Calculated properties

## Be2BO3H (R-3c), -3% biaxial strain in the (0001) plane
mTASK results
remark: doubtful
effective mass of electrons: 3.91 m_e

## Sc2FeGeSi (C2/m)
r²SCAN results
E_f: -0.67 eV atom⁻¹

## SrAgCu2F8 (I-4)
r²SCAN results
mass density: 5.08 g/cm³

## Hf3N4 (C2/m), interstitial lithium (Li_i), in the growth that favours it most
r2SCAN with HSE06 band edges results
ΔEf(q = +1) with the Fermi energy at the VBM: -1.69 eV
ΔEf(q = 0) with the Fermi energy at the VBM: 0.20 eV

## HoNiIn (P-62m)
r²SCAN results
Ho 5d partial density of states at the Fermi level per eV per Ho atom: 1.01
Ni 3d partial density of states at the Fermi level per eV per Ni atom: 0.55
In 5s partial density of states at the Fermi level per eV per In atom: 0.029
In 5p partial density of states at the Fermi level per eV per In atom: 0.79

## Ti5MnRu4 (P4/mmm)
r²SCAN results
Mn atomic magnetic moment μ(Mn): 1.60 μ_B

## Pb3Se2Cl2 (C2/m)
r2SCAN+rVV10 results
b-axis hole effective mass: 0.20 m_e
hole effective mass along [100]: 0.54 m_e
mh* (⊥ ab plane): 5.1 m_e

## Sn2Ge4SiC (Fmm2), +2.4% uniaxial strain along [001], other dimensions held
r²SCAN results
lowest zone-center optical phonon frequency (negative if imaginary): 84.30 cm-1